Simulation summary

Compound & Symmetry & Method & Result & measured \\
\hline
MgBeSi2N4 & Pc & DFT-r2SCAN & ε∞ 4.19; lowest zone-center optical phonon frequency 241 cm⁻¹; ω_max(Γ) with LO–TO splitting 1070 cm⁻¹ & - \\
In2S3 & I41/amd & DFT-r2SCAN & ε∞ 6.35 & electronic permittivity 6.5 (β, 300 K, n-type) \\
RbHClF & Cm & DFT-r2SCAN & ε∞ 1.97; lowest zone-center optical phonon frequency 77 cm⁻¹; ω_max(Γ) with LO–TO splitting 2798 cm⁻¹; mean wavenumber of the polar vibrational modes 104 cm⁻¹ & - \\
TlGaSn2Se6 & P1 & DFT-r2SCAN & ε∞ 7.08 & - \\
barium carbodiimide (BaCN2) & I4/mcm & DFT-r2SCAN & ε∞ 3.70; lowest zone-center optical phonon frequency 91 cm⁻¹; ω_max(Γ) with LO–TO splitting 2080 cm⁻¹; mean wavenumber of the polar vibrational modes 156 cm⁻¹ & - \\
scandium(III) iodate (Sc(IO3)3) & R-3 & DFT-r2SCAN & ε∞ 3.98 & - \\
BeBrCl & C2/m & DFT-r2SCAN & ε∞ 2.79 & - \\
digallium trisulfide (Ga2S3) & Imm2 & DFT-r2SCAN & ε∞ 5.59 & Ga2S3 (γ, F-43m): electronic permittivity 5.8 (298 K, infrared reflectivity) \\
CsNaHfO3 & I4mm & DFT-r2SCAN & ε∞ 3.43; lowest zone-center optical phonon frequency 87 cm⁻¹; ω_max(Γ) with LO–TO splitting 756 cm⁻¹; mean wavenumber of the polar vibrational modes 187 cm⁻¹; ionic dielectric constant ε_ion 6.8 & - \\
sodium antimony hexafluoride (NaSbF6) & R-3 & DFT-r2SCAN & ε∞ 1.86; lowest zone-center optical phonon frequency 80 cm⁻¹; ω_max(Γ) with LO–TO splitting 694 cm⁻¹ & - \\
CaLaInBr6 & P-6 & DFT-r2SCAN & ε∞ 4.47; lowest optical phonon frequency 17 cm⁻¹; maximum vibrational wavenumber 205 cm⁻¹ & - \\
calcium chlorite (Ca(ClO2)2) & P-1 & DFT-r2SCAN & ε∞ 3.21 & - \\
Rb2PtS2 & Immm & DFT-r2SCAN & ε∞ 4.98 & - \\
CsBiPtO3 & C2/m & DFT-r2SCAN & ε∞ 4.09; lowest zone-center optical phonon frequency -34 cm⁻¹; ω_max(Γ) with LO–TO splitting 627 cm⁻¹ & - \\
TlCuZrS3 & Cmcm & DFT-r2SCAN & ε∞ 9.36; lowest optical phonon frequency 30 cm⁻¹; ω_max(Γ) with LO–TO splitting 341 cm⁻¹; frequency ω for in-phase motion of copper and its periodic copies 145 cm⁻¹ & - \\
LiAlF4 & Cmc21 & DFT-r2SCAN & ε∞ 1.87; lowest zone-center optical phonon frequency -131 cm⁻¹; ω_max(Γ) with LO–TO splitting 821 cm⁻¹ & - \\